Computed values

With r2SCAN, we obtain for Mn8Si in R-3 a unit cell volume (hexagonal axes, 27 atoms) of 382.3 Å³.

Calculations on As2STe2 in Cm with rev-vdW-DF2 yield a cell volume V (20 atoms) of 532.1 Å³ and a volume per atom of 26.60 Å³.

With r2SCAN, we obtain for anatase titanium dioxide a unit cell volume of 137.6 Å³ and a number of formula units Z of 4.

With r2SCAN+rVV10, we obtain for NH4VO3 in Pbcm a volume of the unit cell of 322.9 Å³, a number of formula units Z of 4 and a volume per atom of 8.970 Å³.

Calculations on AlHTe in I2_12_12_1 with r2SCAN yield a unit cell volume of 298.6 Å³ and a number of formula units Z of 4.

Calculations on Ga2HgPdLa in F222 with r2SCAN yield a unit cell volume of 419.4 Å³ and a number of atoms in the cell of 20.

With WC, we obtain for corundum-type indium(III) oxide a cell volume (hexagonal axes) of 391.5 Å³ and a number of atoms in the cell of 30.

Calculations on YBO3 in R-3c with SevenNet-0 (machine-learned potential) yield a unit-cell volume (hexagonal axes, 30 atoms) of 259.8 Å³.

Calculations on Al2InN3 in I-4m2 with PBEsol yield a volume of the conventional unit cell of 143.7 Å³ and a number of formula units Z of 2.

Calculations on B1 potassium fluoride with SCAN yield a unit cell volume (8 atoms) of 148.5 Å³.

Calculations on HfTa3Al2C2 in P3m1 with PBE yield a unit cell volume (8 atoms) of 119.5 Å³ and a volume per atom of 14.94 Å³.

With r2SCAN+U, we obtain for Fe8Mn3O16 in Ama2 a cell volume V (108 atoms) of 1184 Å³ and a volume per atom of 10.96 Å³.

With r2SCAN, we obtain for TaCs2OBrCl4 in I4mm a volume of the unit cell of 571.1 Å³ and a number of formula units Z of 2.

Calculations on H2CdSnO4 in Pm with PBEsol yield a volume of the conventional unit cell of 80.22 Å³, a number of atoms in the cell of 8 and a volume per atom of 10.03 Å³.

With PBEsol, we obtain for LaIrAl3 in I4mm a volume of the unit cell of 198.0 Å³ and a number of formula units Z of 2.

Calculations on Au5Ta in Cmmm with r2SCAN+rVV10 yield a unit cell volume of 207.5 Å³ and a number of formula units Z of 2.

Calculations on AlInZn3Se6 in R3 with PBEsol yield a unit cell volume (hexagonal axes) of 796.1 Å³, a number of atoms in the cell of 33 and a volume per atom of 24.13 Å³.

With r2SCAN, we obtain for MgSn3Sb4 in Pm-3m a cell volume V (Z = 1) of 226.2 Å³ and a volume per atom of 28.27 Å³.

With MS-B86bl, we obtain for VHfSi in P4/nmm a volume of the unit cell (Z = 2) of 95.11 Å³.

Calculations on magnesium tin nitride in R3m with PBEsol yield a unit cell volume (hexagonal axes) of 168.7 Å³ and a number of atoms in the cell of 12.

With PBEsol, we obtain for silicon a volume of the conventional unit cell (8 atoms) of 161.0 Å³ and a volume per atom of 20.13 Å³.

Calculations on wurtzite-stannite copper cadmium germanium sulfide with HSE06 yield a unit cell volume of 321.5 Å³ and a number of formula units Z of 2.

Calculations on Ni2PtPd3Fe3 in Cm with r2SCAN yield a unit cell volume (Z = 2) of 238.6 Å³.

Calculations on LiTi2O4 in Imm2 with r2SCAN yield a unit cell volume (14 atoms) of 138.6 Å³ and a volume per atom of 9.900 Å³.